DFT results

Crystal; Symmetry; System; expt.; Functional; Remark; Result
Na2Cr3Hf4Si3O24; C2; -; -; r²SCAN; -; "theoretical density 4.13 g/cm3; E_coh 6.11 eV per atom"
orthorhombic BaZnSnS4; Ama2; -; BaZnSnS4 (orthorhombic, Fdd2): density 4.019 g/cm³ (calculated from X-ray cell); r2SCAN+rVV10; -; "theoretical density 4.01 g/cm3; energy relative to competing phases 17 meV atom⁻¹; E_coh 4.05 eV per atom"
orthorhombic Sc3RhGaAl2Ge2; Amm2; -; -; r²SCAN; -; "ħΩ_p 2.7 eV; square root of the mean-square Fermi velocity 0.41 ×10⁶ m/s; ħω_ln 22 meV; root-mean-square phonon energy ħω_2 weighted by electron–phonon coupling 24 meV; electron-phonon coupling constant λ times mean square phonon energy 170 meV²; λ-weighted median phonon energy 23 meV"
Cu2MgIn2S5; Cm; (71-2) surface; -; r²SCAN; -; surface energy σ 0.57 J/m^2
monoclinic EuPO4; -; -; -; r2SCAN+D3; -; total magnetic moment per atom 1.00 μB/atom
tetragonal Ba3Hf2O7; I4/mmm; Ba-site vacancy (V(Ba)), atomic position 4e: 0, 0, 0.19; -; r2SCAN with HSE06 band edges; -; "(1−/2−) thermodynamic transition level above the valence band edge 1.05 eV; (1−/2−) thermodynamic transition level below the conduction band edge 4.14 eV"
tetragonal RhSn4; I41/acd; -; -; r²SCAN; -; "principal EFG component Vzz at the Rh site 1.75 ×10²¹ V/m²; asymmetry parameter of the electric field gradient at Rh 0.91; principal EFG component Vzz at the Sn site 11.0 ×10²¹ V/m²; asymmetry parameter of the electric field gradient at Sn 0.79"
tetragonal Ti2MnCdC; I4/mmm; keeping the Sc2MnCdC lattice; -; GGA-PBEsol; -; total magnetic moment per atom 0.00 μB/atom
AgAlTeSe; Cc; electrons; -; HSE06 + spin-orbit coupling; -; "Seebeck coefficient (1e+18 cm⁻³ doping, 900 K) -401 uV/K; Seebeck coefficient (1e+19 cm⁻³ doping, 900 K) -212 uV/K; Seebeck coefficient (1e+20 cm⁻³ doping, 900 K) -78 uV/K"
monoclinic La3Zn4In7; C2/m; -; -; r²SCAN; -; "unscreened free-carrier plasma energy ħω_p 3.77 eV; smallest principal Drude plasma energy ħω_p 3.30 eV; lowest plasmon energy 12.01 eV; plasmonic quality factor −ε1/ε2 at 633 nm 0.28; solar absorptance αs (opaque) 37 %; luminous transmittance of a 10 nm thick film 19 %"
rhombohedral La8As3P3N; R-3m; -; -; r2SCAN+rVV10; metallic, and in good metals electrons carry most of the heat; "bulk/shear modulus ratio 1.77; longitudinal sound velocity 4.79 km s⁻¹; shear sound velocity 2.72 km s⁻¹; mean sound velocity vm 3.02 km s⁻¹; characteristic Debye temperature Θ 293 K; minimum phonon thermal conductivity 0.60 W/(m K)"
tetragonal Tl2GeIBrCl2; I4mm; -; -; r2SCAN+rVV10; -; "m* of holes parallel to the (001) plane 0.13 m_0; effective mass of holes in the c direction 3.3 m_0"
orthorhombic Mg6NbO8; Cmmm; -; -; HSE; -; calculated lowest direct bandgap 1.95 eV
film of tetragonal V3B2(100) on cubic GeTe(100); -; -; -; r2SCAN+rVV10; -; "shortest distance across the interface 2.12 angstrom; interfacial dipole -0.59 eV"
Au3Cu5; Cmmm; -; -; PET-MAD-S 1.6 (machine-learned potential); -; minimum optical phonon frequency ω_min at the Γ point (imaginary modes negative) 62.26 cm⁻¹
A15 Nb3Pb; -; -; -; r²SCAN; -; theoretical density 10.5 g/cm3
(11-20)-oriented rhombohedral Zn3Al surface; R-3m; thickness t = 8.4 Å; -; GGA-PBEsol; -; calculated bandgap energy 0.00 eV
tetragonal Ru3Ir5; I-4m2; -; -; r²SCAN; metallic, and in good metals electrons carry most of the heat; "bulk/shear modulus ratio 1.49; longitudinal sound velocity 6.05 km s⁻¹; shear sound velocity 3.60 km s⁻¹; mean sound velocity vm 3.99 km s⁻¹; characteristic Debye temperature Θ 494 K; minimum phonon thermal conductivity 1.3 W/(m K)"
rhombohedral BiSb3Te6; R-3m; -; -; r2SCAN+rVV10; -; "bulk/shear modulus ratio 1.55; longitudinal sound velocity 2.92 km s⁻¹; shear sound velocity 1.72 km s⁻¹; mean sound velocity vm 1.90 km s⁻¹; characteristic Debye temperature Θ 176 K; minimum phonon thermal conductivity 0.34 W/(m K)"
hexagonal HgS; P63/m; n-type conduction; -; r2SCAN + spin-orbit coupling; The undoped crystal's own electrons and holes change the coefficient by 10 μV/K or more up to 10¹⁸ per cm³ at 300 K, up to 10¹⁹ at 600 K and up to 10¹⁹ at 900 K, and the second set's often at heavier doping and lower temperature too. Those values hang on the gap, and on giving electrons and holes the same relaxation time. r2SCAN usually makes a gap too narrow. HSE06 gives these bands a gap of 0.67 eV; "Seebeck coefficient (1e+18 cm⁻³ doping, 900 K) -55 uV/K; Seebeck coefficient (1e+19 cm⁻³ doping, 900 K) -97 uV/K; Seebeck coefficient (1e+20 cm⁻³ doping, 900 K) -65 uV/K"
(01-12)-oriented rhombohedral Ag2NiCr3Se8 surface; R-3m; terminated by 2 Se, with NiCr beneath; -; r²SCAN; -; work function Φ 5.68 eV
double perovskite LiLa2NbO6; -; -; -; r²SCAN; -; K0 103 GPa
trigonal Zr2PdAu3Al2; P3m1; -; -; r²SCAN; -; "unscreened free-carrier plasma energy ħω_p 3.18 eV; smallest principal Drude plasma energy ħω_p 2.07 eV; lowest plasmon energy 13.41 eV; solar absorptance αs (opaque) 50 %; luminous transmittance of a 10 nm thick film 22 %; bandwidth of hyperbolic dispersion 0.00 eV"
Hf4ZnGe; P4/mcc; -; -; r²SCAN; -; "Drude plasma energy ħΩ_p 3.21 eV; Fermi velocity vF (rms) 3.01 ×10⁵ m/s; ρλ 15.6 ×10⁻¹⁶ Ω m²; smallest intraband plasma frequency 2.66 eV; ωp,max 4.08 eV; resistivity scaling figure of merit ρλ for the best axis 10.1 ×10⁻¹⁶ Ω m²"